Computed values

Crystal & Space group & System & Theory & Result \\
\hline
Mo2Mn3Co & R-3m & - & r²SCAN & energy above the convex hull 218 meV/atom; energy of cohesion 4.17 eV per atom; DOS at E$_{F}$ 0.81 per eV per atom; γ$_{bare}$ 11.40 mJ/(mol K²); theoretical density 8.92 g/cm3 \\
MgLa2Co2 & Cmmm & -2.4% uniaxial strain along [001] & PBEsol+DMFT & Sommerfeld coefficient 18.915 mJ/(mol K²) \\
HfZr4O & C2/c & element: O & r2SCAN, harmonic, at constant volume & lattice specific heat at 298 K in the harmonic approximation (r2SCAN) 136.8 J/(mol K) \\
orthorhombic potassium bismuth chloride KBi$_{2}$Cl$_{8}$ & Cmmm & - & r2SCAN+rVV10 & energy above the convex hull 51 meV/atom; energy of cohesion 2.81 eV per atom; DOS at E$_{F}$ 0.04 per eV per atom; γ$_{bare}$ 1.1 mJ/(mol K²); theoretical density 4.06 g/cm3; DFT+SOC formation energy -1.224 eV per atom \\